r2SCAN gives orthorhombic magnesium niobium antimonide (Mg14NbSb) (space group Amm2, orthorhombic) a net magnetization of 0.0 μB per atom.
r2SCAN gives CoNi2 (space group P-3m1) a net magnetization of 1.1 μB per atom.
r2SCAN predicts that triclinic AgIrBr2F4 (space group P-1, triclinic) has a net magnetization of 0.0 μB per atom.
r2SCAN gives monoclinic Zr6Cr7 intermetallic (space group C2/m, monoclinic) a net magnetization of 0.0 μB per atom.
r2SCAN predicts that alpha-MnS (space group Fm-3m) has a net magnetization of 0.0 μB per atom.
HSE06+D3 gives trigonal YZnAsS (space group P3m1, trigonal) a net magnetization of 0.0 μB per atom.
r2SCAN+U predicts that CoPa2SnO8 (space group Cmmm) has a net magnetization of 0.0 μB per atom.
r2SCAN+rVV10 predicts that ScOI (space group C2/m) has a net magnetization of 0.0 μB per atom.